Simulation summary

## HgAl₄Sb₄S (space group R3m)
WC results
formation energy: -0.26 eV/atom

## CaB2F8 (space group P-3m1), -0.8% biaxial strain in the (0001) plane
r2SCAN0 results
theoretical band gap: 11.68 eV

## CsAuS3 (space group C2/c)
HSEsol results
theoretical band gap: 2.89 eV

## Ba₂MgGa₂P₄ (space group C2/m), point defect Hᵢ
DFT-HSE06 results
remark: further charges may be stable
transition level above valence band (+1/-1): 0.90 eV
transition level below conduction band (+1/-1): 0.01 eV

## KBOC (space group R3m)
HSEsol results
formation energy: -2.54 eV/atom

## Ga₅AlP₄As₂ (space group P3m1), +2% uniaxial deformation along [112̄0], cell otherwise fixed
WC results
energy relative to the unstrained cell: 3.500 meV/atom
uniaxial stress, positive in tension: 2.607 GPa

## KGaGeSeS3 (space group P1)
DFT (LDA) results
lowest optical phonon at the zone centre (negative if imaginary): 53.15 cm⁻¹

## RbK₂TaSe₄ (space group I4̄2m)
r2SCAN+rVV10 results
mean electron effective mass: 1.00 m_e